First-principles data

Formula & Space group & Functional & Remark & Energy relative to the I-4 order [meV/atom] \\
\hline
AgCuHgSnSe$_{4}$ & Ama2 & HSE06 & doubtful: it includes the strain energy of another functional's geometry & 61.41 \\